First-principles data

Compound, Symmetry, Method, Remark, Total spin moment [μB/formula unit]
Re2Al, I4/mmm, DFT (r2SCAN), -, 0.00
BaEuZn2Si2, P-3m1, DFT (r2SCAN), the magnetic order is undecided, 0.00
rhombohedral SrSnSe2, "R-3m, rhombohedral", DFT (r2SCAN), -, 0.00
triclinic MnCr2S4 (manganese thiochromite), "P-1, triclinic", OFR2, -, 0.00
tetragonal Sr2RuSnO6, "I4/m, tetragonal", DFT (LDA), not the ground state, 2.00
rhombohedral GeSi7, "R-3m, rhombohedral", DFT (r2SCAN), -, 0.00
orthorhombic MnCoNi2, "Pmmm, orthorhombic", DFT (r2SCAN), another spin order may be lower, 6.82
rhombohedral FeInF6, "R-3, rhombohedral", r2SCAN+rVV10, not the ground state, 5.00
tetragonal NiRuSi4, "P4/mmm, tetragonal", DFT (r2SCAN), -, 0.00
CuCo2IO6, R3, BEEF-vdW, another spin order may be lower, 3.99
stannite-type copper manganese tin sulfide, -, DFT (PBEsol), other calculations of this phase find no net moment, 4.88
orthorhombic LiBaMg, "Cmcm, orthorhombic", DFT (r2SCAN), -, 0.00
cubic PtSnSb, "P2_13, cubic", DFT (PBEsol), -, 0.00
tetragonal Y3O3TeCl, "P4/nmm, tetragonal", r2SCAN+rVV10, -, 0.00
monoclinic Tl2ZnI4, "P2_1, monoclinic", r2SCAN+rVV10, -, 0.00
monoclinic Cs2Cu9Se6, "P2/m, monoclinic", DFT (r2SCAN), -, 0.00